Computed values

- CaC2 [I4/mmm], -2.4% (110) biaxial strain: GLLB-SC mh* (harmonic average over directions) 2.433 mₑ
- Zn2Sb2O7 [C2/c]: DFT-LDA mh* (harmonic average over directions) 2.757 mₑ